Simulation summary

DFT-r2SCAN gives TlIn$_2$NpO$_8$ [Cmmm] a m$_e$* (DOS) of 28 m_0, a N$_c$ at 300 K of 3.8e+21 cm^-3, an energy separation to the next conduction band of 0.43 eV, a m$_h$* of 1.5 m_0, a density of states effective mass of holes of 1.5 m_0 and a valence band effective density of states N$_v$ at 300 K of 4.7e+19 cm^-3.

r²SCAN+U predicts that TiVO3 [R-3] has a m$_e$* (DOS) of 19 m_0, a N$_c$ at 300 K of 2e+21 cm^-3, a gap to the next-higher conduction band in the same spin channel of 0.00 eV, a m$_h$* of 3.9 m_0, a density of states effective mass of holes of 3.4 m_0 and a valence band effective density of states N$_v$ at 300 K of 1.6e+20 cm^-3.

r²SCAN+rVV10 gives CsCuCdS$_2$ [Cmme] a m$_e$* (DOS) of 0.47 m_0, a N$_c$ at 300 K of 8.2e+18 cm^-3, an energy separation to the next conduction band of 0.18 eV, a m$_h$* of 1.8 m_0, a density of states effective mass of holes of 1.7 m_0 and a valence band effective density of states N$_v$ at 300 K of 5.6e+19 cm^-3.

DFT-r2SCAN predicts that Nd$_{10}$S$_{19}$ [P4$_2$/n] has a m$_e$* (DOS) of 0.41 m_0, a N$_c$ at 300 K of 6.7e+18 cm^-3, an energy separation to the next conduction band of 0.25 eV, a m$_h$* of 2.0 m_0, a density of states effective mass of holes of 3.9 m_0 and a valence band effective density of states N$_v$ at 300 K of 1.9e+20 cm^-3.

r²SCAN+rVV10 gives Fr$_2$Ag$_2$TiSe$_4$ [C222] a m$_e$* (DOS) of 0.91 m_0, a N$_c$ at 300 K of 2.2e+19 cm^-3, an energy separation to the next conduction band of 0.32 eV, a m$_h$* of 0.85 m_0, a density of states effective mass of holes of 2.1 m_0 and a valence band effective density of states N$_v$ at 300 K of 7.9e+19 cm^-3.

DFT-r2SCAN predicts that BaMg(SO$_4$)$_2$ [R$\bar{3}$] has a m$_e$* (DOS) of 0.50 m_0, a N$_c$ at 300 K of 8.9e+18 cm^-3, an energy separation to the next conduction band of 0.90 eV, a m$_h$* of 5.0 m_0, a density of states effective mass of holes of 7.8 m_0 and a valence band effective density of states N$_v$ at 300 K of 5.5e+20 cm^-3.

DFT-r2SCAN predicts that YHfF$_7$ [P2$_1$] has a m$_e$* (DOS) of 3.0 m_0, a N$_c$ at 300 K of 1.3e+20 cm^-3, an energy separation to the next conduction band of 0.04 eV, a m$_h$* of 20 m_0, a density of states effective mass of holes of 17 m_0 and a valence band effective density of states N$_v$ at 300 K of 1.7e+21 cm^-3.

DFT-r2SCAN predicts that SrCa$_4$Co$_2$N$_4$ [P4/ncc] has a m$_e$* (DOS) of 2.2 m_0, a N$_c$ at 300 K of 8.2e+19 cm^-3, a gap to the next-higher conduction band in the same spin channel of 0.00 eV, a density of states effective mass of holes of 20 m_0, a valence band effective density of states N$_v$ at 300 K of 2.2e+21 cm^-3 and a splitting between the top valence band and the next same-spin band of 0.00 eV.

r²SCAN+rVV10 gives C$_{26}$H$_{24}$N$_6$O$_8$ [P$\bar{1}$] a m$_e$* (DOS) of 4.7 m_0, a N$_c$ at 300 K of 2.5e+20 cm^-3, an energy separation to the next conduction band of 0.37 eV, a density of states effective mass of holes of 15 m_0, a valence band effective density of states N$_v$ at 300 K of 1.4e+21 cm^-3 and an energy separation between the two highest valence bands of 0.09 eV.

DFT-r2SCAN predicts that Nd$_2$HfS$_5$ [Pnma] has a m$_e$* (DOS) of 0.62 m_0, a N$_c$ at 300 K of 1.2e+19 cm^-3, an energy separation to the next conduction band of 0.56 eV, a m$_h$* of 0.67 m_0, a density of states effective mass of holes of 0.65 m_0 and a valence band effective density of states N$_v$ at 300 K of 1.3e+19 cm^-3.

r²SCAN+rVV10 predicts that KTlZnBr$_4$ [P2$_1$/m] has a m$_e$* (DOS) of 1.2 m_0, a N$_c$ at 300 K of 3.2e+19 cm^-3, an energy separation to the next conduction band of 0.31 eV, a m$_h$* of 1.9 m_0, a density of states effective mass of holes of 3.0 m_0 and a valence band effective density of states N$_v$ at 300 K of 1.3e+20 cm^-3.

r²SCAN+rVV10 predicts that LuOCl (lutetium oxychloride) [R$\bar{3}$m] has a m$_e$* (DOS) of 4.1 m_0, a N$_c$ at 300 K of 2.1e+20 cm^-3, an energy separation to the next conduction band of 1.55 eV, a m$_h$* of 2.4 m_0, a density of states effective mass of holes of 3.1 m_0 and a valence band effective density of states N$_v$ at 300 K of 1.4e+20 cm^-3.

r²SCAN+rVV10 predicts that B$_3$N$_3$H$_6$Cl$_6$ [Pnma] has a m$_e$* (DOS) of 0.89 m_0, a N$_c$ at 300 K of 2.1e+19 cm^-3, an energy separation to the next conduction band of 0.00 eV, a m$_h$* of 7.5 m_0, a density of states effective mass of holes of 7.3 m_0 and a valence band effective density of states N$_v$ at 300 K of 5e+20 cm^-3.

DFT-r2SCAN predicts that LiTl$_3$Mo$_2$O$_8$ [P6$_3$mc] has a m$_e$* (DOS) of 10 m_0, a N$_c$ at 300 K of 8.2e+20 cm^-3, an energy separation to the next conduction band of 0.00 eV, a m$_h$* of 1.6 m_0, a density of states effective mass of holes of 5.3 m_0 and a valence band effective density of states N$_v$ at 300 K of 3e+20 cm^-3.

r²SCAN+rVV10 predicts that C$_4$H$_4$MnN$_8$O$_2$ [P2$_1$/c] has a m$_e$* (DOS) of 6.6 m_0, a N$_c$ at 300 K of 4.3e+20 cm^-3, a gap to the next-higher conduction band in the same spin channel of 0.00 eV, a m$_h$* of 3.1 m_0, a density of states effective mass of holes of 5.0 m_0 and a valence band effective density of states N$_v$ at 300 K of 2.8e+20 cm^-3.

DFT-r2SCAN gives CmZnSbO [P4/nmm] a m$_e$* (DOS) of 0.34 m_0, a N$_c$ at 300 K of 5.1e+18 cm^-3, a gap to the next-higher conduction band in the same spin channel of 0.81 eV, a m$_h$* of 0.31 m_0, a density of states effective mass of holes of 2.4 m_0 and a valence band effective density of states N$_v$ at 300 K of 9.6e+19 cm^-3.